Crystal, Space group, Theory, Result
Sn2ZnLa3, Pnma, DFT-r2SCAN, energy above the hull (EAH) 34 meV per atom; cohesion energy 4.07 eV atom⁻¹; Fermi-level density of states 0.38 per eV per atom; γ_bare 5.46 mJ/(mol K²); ρ 6.42 g cm⁻³; E_form (SOC) -0.778 eV atom⁻¹
ZrAlBa2S5, Cmc21, r²SCAN+rVV10, energy above the hull (EAH) 73 meV per atom; cohesion energy 5.26 eV atom⁻¹; Fermi-level density of states 0.25 per eV per atom; γ_bare 5.31 mJ/(mol K²); ρ 4.12 g cm⁻³
Rh3LaGe2, Imma, DFT-r2SCAN, energy above the hull (EAH) 0.0 meV per atom; cohesion energy 5.58 eV atom⁻¹; Fermi-level density of states 0.16 per eV per atom; γ_bare 2.22 mJ/(mol K²); ρ 9.43 g cm⁻³
Pd2YLaAs2, P-3m1, DFT-r2SCAN, energy above the hull (EAH) 7 meV per atom; cohesion energy 5.01 eV atom⁻¹; Fermi-level density of states 0.18 per eV per atom; γ_bare 2.58 mJ/(mol K²); ρ 7.71 g cm⁻³
NdNiGa4, Cmcm, DFT-r2SCAN, energy above the hull (EAH) 30 meV per atom; Fermi-level density of states 0.32 per eV per atom; γ_bare 4.56 mJ/(mol K²); ρ 7.59 g cm⁻³
Au2CoLa5N, Cmc21, DFT-r2SCAN, energy above the hull (EAH) 70 meV per atom; cohesion energy 4.72 eV atom⁻¹; Fermi-level density of states 0.66 per eV per atom; γ_bare 14.04 mJ/(mol K²); ρ 7.85 g cm⁻³; E_form (SOC) -0.728 eV atom⁻¹
Ca2Pd2Al, C2/c, DFT-r2SCAN, energy above the hull (EAH) 0.0 meV per atom; cohesion energy 3.98 eV atom⁻¹; Fermi-level density of states 0.29 per eV per atom; γ_bare 3.40 mJ/(mol K²); ρ 4.91 g cm⁻³
AuLaSb, P63/mmc, r²SCAN+rVV10, energy above the hull (EAH) 4 meV per atom; cohesion energy 4.72 eV atom⁻¹; Fermi-level density of states 0.04 per eV per atom; γ_bare 0.24 mJ/(mol K²); ρ 9.50 g cm⁻³; E_form (SOC) -1.119 eV atom⁻¹